Computed values

1. Ag2In2GeSe6 (space group Cc): hybrid DFT (HSE06) theoretical least direct gap 1.49 eV [experiment: optical gap = 1.55 eV (single crystal, 300 K, at fixed absorption level 300 cm-1, optical transmission)]
2. La5InS8 (space group I-4), at 300 K: DFT (r2SCAN) lattice thermal conductivity 1.1 W/(m K), isotopically pure lattice thermal conductivity 1.1 W/(m K), lattice thermal conductivity in 100 nm grains 0.91 W/(m K), lattice thermal diffusivity 0.71 mm²/s, isochoric heat capacity 1.60 MJ/(m³ K), heat capacity weighted anharmonic linewidth percent of frequency 3.3
3. M'-type yttrium tantalate, O-site Cl, 4g site at (0.25, 0.08, 0.6): hybrid DFT (HSE06) transition level above valence band (+1/0) 4.72 eV, transition level below conduction band (+1/0) 0.96 eV, transition level above valence band (0/-1) 5.00 eV, transition level below conduction band (0/-1) 0.67 eV
4. CaRh4In8 (space group I4/mmm): DFT (r2SCAN) (remark: metallic, and in good metals electrons carry most of the heat) bulk over shear modulus 2.36, longitudinal sound speed 4.39 km/s, transverse sound speed 2.28 km/s, mean sound speed 2.56 km/s, Debye temperature 282 K, minimum lattice thermal conductivity 0.68 W/(m K)
5. YAgCr$_{2}$O$_{8}$ (space group I$\bar{4}$), valence-band holes: HSE06+SOC (remark: The holes are so heavy that they may hop rather than move in bands, which the calculation assumes) highest power factor over relaxation time (300 K) 11 ×10¹⁰ W/(m K² s), highest power factor over relaxation time (600 K) 12 ×10¹⁰ W/(m K² s), highest power factor over relaxation time (900 K) 12 ×10¹⁰ W/(m K² s)
6. cubic CdTe(100) deposited on cubic OsSi(100), coincidence cell 2: r²SCAN+rVV10 with HSE06 band edges valence offset (film less substrate) -0.696 eV, conduction offset (film less substrate) -0.199 eV
7. CsRbBeF$_{4}$ (space group P2$_{1}$/m): DFT (r2SCAN) volume 18.8 Å³/atom
8. Rb$_{2}$AuI (space group Fm$\bar{3}$m): SCAN+rVV10 formation energy -1.08 eV/atom
9. Be5Sb2SiTe4 (space group P-4m2): r²SCAN+rVV10 shear modulus 43 GPa, Young's modulus 105 GPa
10. CuAlS2 (space group P-4m2): DFT (r2SCAN) lattice constant a 3.709 Å, lattice constant c 5.325 Å, density 3.505 g/cm³, mean distance to the nearest neighbour 2.279 Å, mean distance from Cu to its 4 nearest neighbours 2.292 Å [experiment: CuAlS2 (chalcopyrite, I-42d): density = 3.47 g/cm³]
11. MnFeB (space group Pnma): r²SCAN+SOC spin magnetisation 1.88 T
12. BaMgSn$_{2}$O$_{6}$ (space group R3): DFT-PBEsol electron effective mass 0.28 m_e
13. Cs2RbPaS4 (space group P2/m): r²SCAN+rVV10 electron effective mass 6.70 m_e
14. Cu$_{2}$ZnSiSe$_{2}$S$_{2}$ (space group C2): hybrid DFT (HSE06) volume 19.8 Å³/atom
15. V2NbCu3 (space group P4/mmm), on the lattice of V2NbIr3: DFT-PBEsol bulk modulus 124 GPa
16. silver monofluorophosphate (space group C2/c), O-site C, Wyckoff position 8f (0.18, 0.34, 0.32), at the chemical potential limit most favorable to the defect: r²SCAN with HSE06 band edges formation energy with Fermi level at valence band top (charge +1) 5.18 eV, formation energy with Fermi level at valence band top (charge 0) 6.16 eV, formation energy with Fermi level at valence band top (charge -1) 8.01 eV, formation energy with Fermi level at valence band top (charge -2) 10.60 eV
17. Ga$_{2}$AlTe$_{3}$ (space group C2/m): AMSET without the carriers' screening of phonons (r²SCAN's bands fitted to HSE06's, with spin-orbit coupling) share of polar phonons in the pure crystal's scattering of holes at 600 K 88 %, ratio of the best axis's peak power factor with holes at 600 K by AMSET to the worst axis's at that doping 3.9, peak power factor with holes at 600 K by AMSET along the best axis 18.6 μW/(cm K²), conductivity with 10¹⁹ holes per cm³ at 600 K by AMSET 21 S/cm, mobility with 10¹⁹ holes per cm³ at 600 K by AMSET 13 cm²/(V s)
18. Sc6CSb2 (space group Fm-3m): DFT (r2SCAN) field gradient Vzz (Sc) -8.36 ×10²¹ V/m², field gradient's asymmetry (Sc) 0.00, quadrupole coupling size (Sc) 44.5 MHz, highest NQR line (Sc) 9.53 MHz, field gradient Vzz (C) 0.00 ×10²¹ V/m², field gradient Vzz (Sb) 0.00 ×10²¹ V/m²
19. Gd$_{2}$Al (space group Pnma), Mössbauer signal from 155Gd nuclei: DFT (r2SCAN) mean isomer shift against a source in SmPd3 0.22 mm/s
20. cubic ZnGa$_{2}$O$_{4}$(110) deposited on cubic CdS(110): r²SCAN+rVV10 with HSE06 band edges valence offset (film less substrate) -1.37 eV, conduction offset (film less substrate) 0.94 eV
21. Ge/Si$_{0.03125}$Ge$_{0.84375}$Sn$_{0.125}$, pseudomorphic on Ge(001): HSE06+SOC electron barrier from the first layer into the second -0.0509 eV, hole barrier from the first layer into the second -0.229 eV, theoretical first layer's gap 0.716 eV, theoretical second layer's gap 0.436 eV
22. VWB$_{2}$ (space group Amm2): DFT (r2SCAN) volume 9.7 Å³/atom
23. Y$_{6}$AlCr$_{2}$N$_{3}$ (space group C2/m): hybrid DFT (HSE06) (remark: not the ground state) theoretical band gap 0.00 eV
24. huntite-type YGa3(BO3)4 (space group R32): DFT (r2SCAN) (remark: signs depend on the cell's orientation) Pockels coefficient (r11) -1.24 pm/V, Pockels coefficient (r41) -0.08 pm/V
25. Bi$_{2}$Si$_{3}$O$_{9}$ (space group P6$_{3}$/m), at T = 600 K: DFT (r2SCAN) lattice thermal conductivity (a) 1.7 W/(m K), lattice thermal conductivity (b) 1.7 W/(m K), lattice thermal conductivity (c) 1.5 W/(m K)
26. MnIn$_{2}$CrO$_{6}$ (space group P1): hybrid DFT (HSE06) sizes of the largest moments within atomic spheres (Mn) 3.37 μB, sizes of the largest moments within atomic spheres (Cr) 2.43 μB
27. FeSnF$_{6}$ (space group P$\bar{1}$): r²SCAN+U electron effective mass 0.62 m_e
28. ullmannite-type BiIrSe, valence-band holes: r²SCAN+SOC (remark: The undoped crystal's own electrons and holes change the coefficient by 10 μV/K or more up to 10¹⁸ per cm³ at 600 K and up to 10¹⁹ at 900 K, and the second set's often at heavier doping and lower temperature too. Those values hang on the gap, and on giving electrons and holes the same relaxation time. r2SCAN usually makes a gap too narrow. HSE06 gives these bands a gap of 1.00 eV) Seebeck coefficient at 600 K (doping 1e+18 per cm³) 552 μV/K, Seebeck coefficient at 600 K (doping 1e+19 per cm³) 427 μV/K, Seebeck coefficient at 600 K (doping 1e+20 per cm³) 236 μV/K, Seebeck coefficient at 600 K (doping 1e+21 per cm³) 80 μV/K
29. SrPtN (space group P4/mmm): DFT (r2SCAN) (remark: metallic, and in good metals electrons carry most of the heat) bulk over shear modulus 2.00, longitudinal sound speed 4.40 km/s, transverse sound speed 2.41 km/s, mean sound speed 2.69 km/s, Debye temperature 300 K, minimum lattice thermal conductivity 0.72 W/(m K)
30. Ni$_{9}$Ge (space group Amm2), double counting: fixed, bands: pbesol, kelvin: 600: PBEsol+DMFT at 600 K with a fixed double counting, paramagnetic paramagnet's gap by DMFT 0.0 eV, mass enhancement by DMFT 1.90, electronic heat capacity coefficient γ by DMFT, per formula unit 116.0 mJ/(mol K²), paramagnet's largest lasting local moment along one axis by DMFT 0.29 μB, largest instantaneous local moment along one axis by DMFT 1.04 μB
31. Sc$_{3}$Ni$_{2}$Zn$_{9}$ (space group Immm): DFT (r2SCAN) nearest neighbours (Zn–Zn) 2.47 Å, nearest neighbours (Ni–Zn) 2.49 Å, nearest neighbours (Sc–Ni) 2.66 Å, nearest neighbours (Sc–Zn) 2.91 Å
32. Y$_{2}$CoPtO$_{6}$ (space group P2$_{1}$/c): r²SCAN+U electron effective mass 2.50 m_e